DFT results

r2SCAN+SOC gives Cs2PdPt2S4 (Fmmm) a valence-band spin splitting Δv of 0.00 meV, a k-linear spin-splitting coefficient of the valence band of 0.00 eV Å, a SOC-induced conduction-band spin splitting of 0.00 meV and a linear spin-splitting coefficient of the conduction band of 0.00 eV Å.
r2SCAN+SOC gives C6H8N6 (C2/c) a valence-band spin splitting Δv of 0.00 meV, a k-linear spin-splitting coefficient of the valence band of 0.00 eV Å, a SOC-induced conduction-band spin splitting of 0.00 meV and a linear spin-splitting coefficient of the conduction band of 0.00 eV Å.
r2SCAN+SOC predicts that elpasolite Cs2KInF6 (Fm-3m) has a valence-band spin splitting Δv of 0.00 meV, a k-linear spin-splitting coefficient of the valence band of 0.00 eV Å, a SOC-induced conduction-band spin splitting of 0.00 meV and a linear spin-splitting coefficient of the conduction band of 0.00 eV Å.
r2SCAN+SOC predicts that NbRhS4 (Pmn21) has a valence-band spin splitting Δv of 7 meV and a SOC-induced conduction-band spin splitting of 0.00 meV.
r2SCAN+SOC predicts that C10H11BrO2 (P21) has a valence-band spin splitting Δv of 0.00 meV, a k-linear spin-splitting coefficient of the valence band of 0.07 eV Å and a SOC-induced conduction-band spin splitting of 0.00 meV.
r2SCAN+SOC predicts that BaMoO4 (Pnma) has a valence-band spin splitting Δv of 0.00 meV, a k-linear spin-splitting coefficient of the valence band of 0.00 eV Å, a SOC-induced conduction-band spin splitting of 0.00 meV and a linear spin-splitting coefficient of the conduction band of 0.00 eV Å.
r2SCAN+SOC predicts that Mg2PH (R-3m) has a valence-band spin splitting Δv of 0.00 meV, a k-linear spin-splitting coefficient of the valence band of 0.00 eV Å, a SOC-induced conduction-band spin splitting of 0.00 meV and a linear spin-splitting coefficient of the conduction band of 0.00 eV Å.
r2SCAN+SOC gives C5H5NICl (P-1) a valence-band spin splitting Δv of 0.00 meV, a k-linear spin-splitting coefficient of the valence band of 0.00 eV Å, a SOC-induced conduction-band spin splitting of 0.00 meV and a linear spin-splitting coefficient of the conduction band of 0.00 eV Å.
r2SCAN+SOC predicts that Tl2PbZrSe4 (C2/c) has a valence-band spin splitting Δv of 0.00 meV, a k-linear spin-splitting coefficient of the valence band of 0.00 eV Å, a SOC-induced conduction-band spin splitting of 0.00 meV and a linear spin-splitting coefficient of the conduction band of 0.00 eV Å.
r2SCAN+SOC predicts that C21H19P (P1) has a valence-band spin splitting Δv of 0.00 meV and a SOC-induced conduction-band spin splitting of 0.00 meV.
r2SCAN+SOC predicts that C11H5N3O4 (P-1) has a valence-band spin splitting Δv of 0.00 meV, a k-linear spin-splitting coefficient of the valence band of 0.00 eV Å, a SOC-induced conduction-band spin splitting of 0.00 meV and a linear spin-splitting coefficient of the conduction band of 0.00 eV Å.
r2SCAN+SOC gives C12H12N6O4 (P-1) a valence-band spin splitting Δv of 0.00 meV, a k-linear spin-splitting coefficient of the valence band of 0.00 eV Å, a SOC-induced conduction-band spin splitting of 0.00 meV and a linear spin-splitting coefficient of the conduction band of 0.00 eV Å.
r2SCAN+SOC predicts that anhydrous carnotite (KUVO6) has a valence-band spin splitting Δv of 0.00 meV, a k-linear spin-splitting coefficient of the valence band of 0.00 eV Å, a SOC-induced conduction-band spin splitting of 0.00 meV and a linear spin-splitting coefficient of the conduction band of 0.00 eV Å.
r2SCAN+SOC predicts that riotintoite (Al(SO4)(OH)·3H2O) has a valence-band spin splitting Δv of 0.00 meV, a k-linear spin-splitting coefficient of the valence band of 0.00 eV Å, a SOC-induced conduction-band spin splitting of 0.00 meV and a linear spin-splitting coefficient of the conduction band of 0.00 eV Å.
r2SCAN+SOC gives Cs2CdHfS4 (Fddd) a valence-band spin splitting Δv of 0.00 meV, a k-linear spin-splitting coefficient of the valence band of 0.00 eV Å, a SOC-induced conduction-band spin splitting of 0.00 meV and a linear spin-splitting coefficient of the conduction band of 0.00 eV Å.
r2SCAN+SOC gives RaHAt (P4/nmm) a valence-band spin splitting Δv of 0.00 meV, a k-linear spin-splitting coefficient of the valence band of 0.00 eV Å, a SOC-induced conduction-band spin splitting of 0.00 meV and a linear spin-splitting coefficient of the conduction band of 0.00 eV Å.
r2SCAN+SOC predicts that InCl3 (C2/m) has a valence-band spin splitting Δv of 0.00 meV, a k-linear spin-splitting coefficient of the valence band of 0.00 eV Å, a SOC-induced conduction-band spin splitting of 0.00 meV and a linear spin-splitting coefficient of the conduction band of 0.00 eV Å.
r2SCAN+SOC predicts that Li3Sc(BO3)2 (P21/c) has a valence-band spin splitting Δv of 0.00 meV, a k-linear spin-splitting coefficient of the valence band of 0.00 eV Å, a SOC-induced conduction-band spin splitting of 0.00 meV and a linear spin-splitting coefficient of the conduction band of 0.00 eV Å.
r2SCAN+SOC predicts that Bi14MoO24 (P1) has a valence-band spin splitting Δv of 45 meV, a SOC-induced conduction-band spin splitting of 19 meV and a linear spin-splitting coefficient of the conduction band of 0.21 eV Å.
r2SCAN+SOC gives C12H9Ag3As2N2O12 (P-1) a valence-band spin splitting Δv of 0.00 meV, a k-linear spin-splitting coefficient of the valence band of 0.00 eV Å, a SOC-induced conduction-band spin splitting of 0.00 meV and a linear spin-splitting coefficient of the conduction band of 0.00 eV Å.
r2SCAN+SOC predicts that marrite (AgPbAsS3) has a valence-band spin splitting Δv of 0.00 meV, a k-linear spin-splitting coefficient of the valence band of 0.00 eV Å, a SOC-induced conduction-band spin splitting of 0.00 meV and a linear spin-splitting coefficient of the conduction band of 0.00 eV Å.
r2SCAN+SOC gives SrSbF7 (P-1) a valence-band spin splitting Δv of 0.00 meV, a k-linear spin-splitting coefficient of the valence band of 0.00 eV Å, a SOC-induced conduction-band spin splitting of 0.00 meV and a linear spin-splitting coefficient of the conduction band of 0.00 eV Å.
r2SCAN+SOC gives Cs2Re2S5 (R-3c) a valence-band spin splitting Δv of 0.00 meV, a k-linear spin-splitting coefficient of the valence band of 0.00 eV Å, a SOC-induced conduction-band spin splitting of 0.00 meV and a linear spin-splitting coefficient of the conduction band of 0.00 eV Å.
r2SCAN+SOC predicts that Zn3P2S8 (P-4n2) has a valence-band spin splitting Δv of 0.00 meV and a SOC-induced conduction-band spin splitting of 0.00 meV.
r2SCAN+SOC gives C11H9N3 (P-1) a valence-band spin splitting Δv of 0.00 meV, a k-linear spin-splitting coefficient of the valence band of 0.00 eV Å, a SOC-induced conduction-band spin splitting of 0.00 meV and a linear spin-splitting coefficient of the conduction band of 0.00 eV Å.
r2SCAN+SOC predicts that MgSnF6 (P312) has a valence-band spin splitting Δv of 0.00 meV and a SOC-induced conduction-band spin splitting of 0.00 meV.
r2SCAN+SOC gives Bi6TiO8(PO4)2 (C2) a valence-band spin splitting Δv of 7 meV and a SOC-induced conduction-band spin splitting of 0.00 meV.
r2SCAN+SOC predicts that Na2Sr5Cl12 (C2/m) has a valence-band spin splitting Δv of 0.00 meV, a k-linear spin-splitting coefficient of the valence band of 0.00 eV Å, a SOC-induced conduction-band spin splitting of 0.00 meV and a linear spin-splitting coefficient of the conduction band of 0.00 eV Å.
r2SCAN+SOC predicts that Cs3TlCe2Te6 (C2/m) has a valence-band spin splitting Δv of 0.00 meV, a k-linear spin-splitting coefficient of the valence band of 0.00 eV Å, a SOC-induced conduction-band spin splitting of 0.00 meV and a linear spin-splitting coefficient of the conduction band of 0.00 eV Å.
r2SCAN+SOC gives Rb2Al2O(PO4)2 (P-1) a valence-band spin splitting Δv of 0.00 meV, a k-linear spin-splitting coefficient of the valence band of 0.00 eV Å, a SOC-induced conduction-band spin splitting of 0.00 meV and a linear spin-splitting coefficient of the conduction band of 0.00 eV Å.
r2SCAN+SOC gives Rb3HfF7 (Cm) a valence-band spin splitting Δv of 9 meV and a SOC-induced conduction-band spin splitting of 0.00 meV.
r2SCAN+SOC gives InAlTe3 (P21/c) a valence-band spin splitting Δv of 0.00 meV, a k-linear spin-splitting coefficient of the valence band of 0.00 eV Å, a SOC-induced conduction-band spin splitting of 0.00 meV and a linear spin-splitting coefficient of the conduction band of 0.00 eV Å.